DFT-r2SCAN gives LaY2Co [Pnma] a volume of 27.2 Å³/atom.